Calculated properties

double perovskite tricalcium tungstate; r²SCAN+rVV10; max. AOFM for longitudinal acoustic waves: 0.70 10⁻¹⁵ s³/kg; max. Brillouin FOM (n⁷p²/ρv): 64.0 10⁻⁹ m² s/kg; pressure derivative of the average refractive index (dn/dP): 1.95 10⁻³ per GPa; largest stress-optical coefficient: 4.07 per TPa